First-principles data

Q: What does r²SCAN+U give for Mo2ZnO4 in P1?
A: The electron density-of-states effective mass is 0.47 mₑ, the effective density of states in the conduction band at 300 K is 8.1e+18 cm⁻³, the splitting between the lowest CB and the next like-spin CB is 0.45 eV, the hole effective mass is 22 mₑ, the DOS effective mass m*_DOS (holes) is 12 mₑ and the N_v at 300 K is 1e+21 cm⁻³.

Task: estimate the DFT-PBEsol result for YAgCuZn in F-43m.
Answer: density of states within about 0.2 eV of the Fermi energy 0.720 states/eV per atom and Fermi velocity averaged over the Fermi surface 4.807 10⁵ m/s